Q: What does r2SCAN give for LiBeAs in P4/nmm (temperature: 300, grain: 50)?
A: The lattice thermal conductivity along c at 300 K by the Boltzmann equation in r2SCAN is 4.81 W/(m K) and the share of the lattice thermal conductivity in r2SCAN at 300 K that is left in grains of 50 nm is 60 %.